Calculated properties

r²SCAN shifted to the HSE06 gap gives EuLiPS4 (I41/acd, no. 142) a refractive index at 589 nm (across c) of 2.17 and a refractive index at 589 nm (along c) of 2.20.

r²SCAN gives the (001) surface of bismuth copper tin sulfide Bi2CuSnS5 (Cmc21, no. 36) (top layer a half-occupied layer of S, then CuSn and, on the other side, top layer a half-occupied layer of S, then S and Bi) a mean surface energy of 0.27 J/m² and a mean tensile surface stress averaged over directions of 0.0 N/m.

r²SCAN gives intermetallic Ba3RhAu (P21/m, no. 11) a field gradient Vzz (Rh) of 3.27 ×10²¹ V/m² and a field gradient's asymmetry (Rh) of 0.01.

r²SCAN gives SrYAgS3 (Cmcm) an energy above hull of 29 meV/atom, a cohesive energy of 4.79 eV/atom and a density of 4.56 g/cm³.